Computed values

Compound, Symmetry, Method, ΔEf [eV per atom]
ordered Ta₀.₅Nb₀.₅RhSn, Pm, r²SCAN, -0.55
ordered Al₀.₈In₀.₂P₀.₄Sb₀.₆, Imm2, GGA-PBEsol, -0.21